DFT results

Crystal	Space group	Method	Calculated band gap [eV]
Ca2MnI6	R-3	r²SCAN+U+rVV10	3.63
Mg3Cu6AlGa2	C2/m	HSE06	0.00
rubidium tetraperoxotantalate	I-42m, no. 121	HSE06	5.45
Ba2CdCl6	P21/c	HSE06	5.68